First-principles data

Er2HfO4Br2 in Ccce
functional: DFT (PBE)
crystal density: 7.17 g/cm³
formation energy ΔEcp relative to the most competing phases: 44 meV per atom